Simulation summary

When NaLaCu₂P₂ [P3̄m1] is calculated with DFT-r2SCAN, the unit cell volume is 114.5 Å³ and the number of atoms in the cell is 6.

We ran DFT-PBE on alpha-elemental iron and found that its unit cell volume (2 atoms) is 22.91 Å³.

We ran DFT-PBEsol on ZnSnO₃ (zinc tin trioxide) [C2/m] and found that its unit cell volume is 255.7 Å³, its number of formula units Z is 4 and its volume per atom is 12.78 Å³.

When IrPt₂PdSi₄ [Pm] is calculated with SevenNet-l3i5 (machine-learned potential), the unit cell volume is 121.6 Å³ and the number of formula units Z is 1.

We ran r²SCAN+rVV10 on Mg₂Ti₂Se₅ [C2/m] and found that its unit cell volume is 1488 Å³ and its number of formula units Z is 8.

We ran DFT-r2SCAN on TiAl (titanium monoaluminide) [Pmma] and found that its unit cell volume is 130.0 Å³ and its number of atoms in the cell is 8.

When Bi₂PdHfO₆ [Pc] is calculated with r²SCAN+rVV10, the unit cell volume (20 atoms) is 281.8 Å³.

When Cs₂PdBi₂ [Cmcm] is calculated with r²SCAN+rVV10, the unit cell volume is 797.2 Å³, the number of atoms in the cell is 20 and the volume per atom is 39.86 Å³.

When PtO₈ICl [R3] is calculated with DFT (LDA), the unit cell volume (hexagonal axes) is 448.9 Å³ and the number of formula units Z is 3.

We ran BEEF-vdW on Hf₂PdSi₂ [P4/mbm] and found that its unit cell volume is 166.9 Å³, its number of atoms in the cell is 10 and its volume per atom is 16.69 Å³.

We ran DFT-r2SCAN on Sm₂W₂C₃ [C2/m] and found that its unit cell volume (14 atoms) is 216.2 Å³ and its volume per atom is 15.44 Å³.

We ran r²SCAN+rVV10 on Sc2NiZn [Fm-3m] and found that its unit cell volume (16 atoms) is 268.8 Å³ and its volume per atom is 16.80 Å³.

When HfCuSiP [P4/nmm] is calculated with DFT-r2SCAN, the unit cell volume (Z = 2) is 119.1 Å³.

When BSe (boron monoselenide) [P3̄m1] is calculated with HSE06+D3, the unit cell volume is 66.37 Å³ and the number of atoms in the cell is 4.

When Sc₂Ag [I4/mmm] is calculated with AM05, the unit cell volume (Z = 2) is 127.0 Å³.

When MgLiVO₄ [Cmcm] is calculated with PET-MAD-S 1.6 (machine-learned potential), the unit cell volume is 300.3 Å³ and the number of atoms in the cell is 28.